DFT results

BaAsF (space group Cmcm), at 300 K / r2SCAN+rVV10 (remark: metallic, and in good metals electrons carry most of the heat; the lattice part leaves out scattering by electrons, so may be too high) / lattice thermal conductivity (a) 3.6 W/(m K) / lattice thermal conductivity (b) 2.4 W/(m K) / lattice thermal conductivity (c) 4.2 W/(m K)